DFT results

- Cd4TeSe3 (space group R3m): r²SCAN+rVV10 and r²SCAN (remark: signs depend on the cell's orientation) piezoelectric strain coefficient (d15) -4.7 pC/N, piezoelectric strain coefficient (d22) 3.2 pC/N, piezoelectric strain coefficient (d31) -2.3 pC/N, piezoelectric strain coefficient (d33) 5.2 pC/N
- ScAl3N4 (space group #8): r2SCAN (remark: signs depend on the cell's orientation) piezoelectric strain coefficient (d31) -4.6 pC/N, piezoelectric strain coefficient (d32) 2.1 pC/N, piezoelectric strain coefficient (d33) 1.1 pC/N, piezoelectric strain coefficient (d35) -5.7 pC/N
- TaV2O6 (space group P1): r²SCAN+U and HSE06 (remark: signs depend on the cell's orientation) piezoelectric strain coefficient (d31) -3.0 pC/N, piezoelectric strain coefficient (d32) 1.3 pC/N, piezoelectric strain coefficient (d33) -1.2 pC/N, piezoelectric strain coefficient (d34) -3.1 pC/N, piezoelectric strain coefficient (d35) -2.4 pC/N, piezoelectric strain coefficient (d36) 2.7 pC/N
- MgAl2Te3Se (space group #1): r²SCAN+rVV10 and r²SCAN (remark: signs depend on the cell's orientation) piezoelectric strain coefficient (d31) 1.2 pC/N, piezoelectric strain coefficient (d32) -1.4 pC/N, piezoelectric strain coefficient (d33) 0.2 pC/N, piezoelectric strain coefficient (d34) 0.9 pC/N, piezoelectric strain coefficient (d35) 0.7 pC/N, piezoelectric strain coefficient (d36) -6.5 pC/N
- half-Heusler TiPtSn: r2SCAN (remark: signs depend on the cell's orientation) piezoelectric strain coefficient (d14) -7.2 pC/N
- Y4Al4O11 (space group #1): r2SCAN (remark: signs depend on the cell's orientation) piezoelectric strain coefficient (d21) 0.6 pC/N, piezoelectric strain coefficient (d22) -0.6 pC/N, piezoelectric strain coefficient (d23) 0.2 pC/N, piezoelectric strain coefficient (d24) 1.1 pC/N, piezoelectric strain coefficient (d25) -0.9 pC/N, piezoelectric strain coefficient (d26) -0.6 pC/N
- δ-GaSe (space group #186): r²SCAN+rVV10 and r²SCAN (remark: signs depend on the cell's orientation) piezoelectric strain coefficient (d15) 1.6 pC/N, piezoelectric strain coefficient (d31) 0.0 pC/N, piezoelectric strain coefficient (d33) 0.4 pC/N
- Ga2S3 (space group #44): r2SCAN (remark: signs depend on the cell's orientation) piezoelectric strain coefficient (d15) 9.5 pC/N, piezoelectric strain coefficient (d24) 9.1 pC/N, piezoelectric strain coefficient (d31) 1.1 pC/N, piezoelectric strain coefficient (d32) 1.0 pC/N, piezoelectric strain coefficient (d33) -2.2 pC/N
- WMo3Se2S6 (space group #187): r²SCAN+rVV10 and r²SCAN (remark: signs depend on the cell's orientation) piezoelectric strain coefficient (d22) 0.2 pC/N
- Zn2Fe2OTe3 (space group P-4m2): r²SCAN and PBEsol+U (remark: signs depend on the cell's orientation) piezoelectric strain coefficient (d15) 18.7 pC/N, piezoelectric strain coefficient (d31) -7.6 pC/N
- niocalite Ca7NbSi4O17F: r2SCAN (remark: signs depend on the cell's orientation) piezoelectric strain coefficient (d11) -2.1 pC/N, piezoelectric strain coefficient (d12) 2.3 pC/N, piezoelectric strain coefficient (d13) -0.4 pC/N, piezoelectric strain coefficient (d15) 15.3 pC/N, piezoelectric strain coefficient (d24) 0.7 pC/N, piezoelectric strain coefficient (d26) 2.3 pC/N
- ZrP2Se6 (space group R3): r²SCAN+rVV10 and r²SCAN (remark: signs depend on the cell's orientation) piezoelectric strain coefficient (d11) 0.1 pC/N, piezoelectric strain coefficient (d14) -2.0 pC/N, piezoelectric strain coefficient (d15) 2.1 pC/N, piezoelectric strain coefficient (d22) 2.6 pC/N, piezoelectric strain coefficient (d31) 0.1 pC/N, piezoelectric strain coefficient (d33) -0.6 pC/N
- GaPSe3S (space group #1): r²SCAN+rVV10 and r²SCAN (remark: signs depend on the cell's orientation) piezoelectric strain coefficient (d11) -1.8 pC/N, piezoelectric strain coefficient (d12) -2.1 pC/N, piezoelectric strain coefficient (d13) 1.8 pC/N, piezoelectric strain coefficient (d14) -1.6 pC/N, piezoelectric strain coefficient (d15) 2.1 pC/N, piezoelectric strain coefficient (d16) -1.2 pC/N
- Na6MnS4 (space group #186): r²SCAN and HSE06 (remark: signs depend on the cell's orientation) piezoelectric strain coefficient (d15) 9.3 pC/N, piezoelectric strain coefficient (d31) 4.0 pC/N, piezoelectric strain coefficient (d33) -9.7 pC/N